{"compound": "RbTcBr₅", "space_group": "C2/c, monoclinic", "method": "r2SCAN+rVV10", "volume per atom [A^3/atom]": 34.5}